With rVV10, we obtain for TaW3Se4Te4 [P3m1] a unit-cell volume (Z = 1) of 292.0 Å³ and a volume per atom of 24.33 Å³.
Calculations on GaCuAuSc [F-43m] with GGA-PBEsol yield a volume of the unit cell (Z = 4) of 253.3 Å³.
With GGA-PBEsol, we obtain for Co8MoWTa2 [P3m1] a volume of the conventional unit cell of 142.8 Å³ and a number of formula units Z of 1.
With r2SCAN+SOC, we obtain for Cd2GeSiAs4 [I-4] a unit cell volume of 393.4 Å³ and a number of formula units Z of 2.
Calculations on Al2InB2As5 [Imm2] with TM yield a conventional cell volume of 386.6 Å³ and a number of formula units Z of 2.
Calculations on Cd2SeS [F-43m] with Stillinger-Weber (force field) yield a cell volume of 1679 Å³ and a number of formula units Z of 16.
Calculations on Ni3Pd [Cmmm] with PW91 yield a volume of the unit cell (Z = 2) of 96.18 Å³ and a volume per atom of 12.02 Å³.
Calculations on PdV2Si2 [P4/mbm] with GGA-PBEsol yield a unit cell volume of 132.6 Å³, a number of atoms in the cell of 10 and a volume per atom of 13.26 Å³.
Calculations on alpha-ThSi2-type lanthanum disilicide [I4_1/amd] with MACE-MPA-0 (machine-learned potential) yield a unit-cell volume (12 atoms) of 256.9 Å³ and a volume per atom of 21.41 Å³.
Calculations on Ni8As2P [C2/m] with r²SCAN yield a unit-cell volume of 250.1 Å³, a number of formula units Z of 2 and a volume per atom of 11.37 Å³.
With r²SCAN, we obtain for KNa4H5 [R-3m] a unit cell volume (hexagonal axes) of 460.1 Å³ and a number of formula units Z of 3.
Calculations on RhAl4F15 [R-3] with r²SCAN yield a cell volume (hexagonal axes) of 1302 Å³, a number of formula units Z of 6 and a volume per atom of 10.85 Å³.